Calculated properties

formula  symmetry  theory  result
rhombohedral ZnTiO3 (0001)/tetragonal GeO2 (101) junction  -  r2SCAN+rVV10  shortest nearest-neighbor distance across the interface 2.05 Å
Ni2Cu5Zn5  No. 12  r²SCAN  σ_abs/V for a small spherical nanoparticle in water at λ = 400–700 nm 21 μm²/μm³; σ_abs/V for a small spherical nanoparticle in water at λ = 700–1350 nm 3.5 μm²/μm³